Compound & Space group & Functional & Calculated band gap [eV] \\
\hline
GeSn & Pmma, no. 51 & sX-LDA & 0.00 \\